Computed values

Q: What does G0W0@r²SCAN, with the vacuum from r²SCAN give for the (100) surface of orthorhombic N3TaZn2 in Cmc2_1?
A: The G0W0 electron affinity of the most stable surface is 3.02 eV and the surface ionisation potential of the most stable crystal face from one-shot GW is 6.66 eV.